DFT results

In<sub>8</sub>Sn<sub>3</sub> [C2/m, no. 12]
functional: DFT-r2SCAN
unit cell volume (Z = 2): 585.5 Å³

RuMnAl<sub>2</sub> [P4/mmm, no. 123]
functional: SevenNet-0 (machine-learned potential)
unit cell volume (4 atoms): 53.71 Å³

TaMo [P4/nmm, no. 129]
functional: DFT-PBE
volume of the conventional unit cell: 67.63 Å³
number of atoms in the cell: 4
volume per atom: 16.91 Å³

Cu2PdCl4 [C2/m]
functional: HSEsol
cell volume V (Z = 2): 289.2 Å³
volume per atom: 20.66 Å³

Na<sub>3</sub>La<sub>2</sub>PuS<sub>6</sub> [C2/m, no. 12]
functional: r²SCAN+rVV10
unit cell volume: 589.2 Å³
number of atoms in the cell: 24

CdZnS<sub>4</sub> [P2<sub>1</sub>/c, no. 14]
functional: HSEsol
unit cell volume: 224.6 Å³
number of formula units Z: 2
volume per atom: 18.72 Å³

Li<sub>3</sub>NdBi<sub>2</sub> [P-3m1, no. 164]
functional: DFT-r2SCAN
conventional cell volume (6 atoms): 142.4 Å³

WNbAl10 [P312]
functional: SevenNet-l3i5 (machine-learned potential)
unit cell volume (12 atoms): 189.1 Å³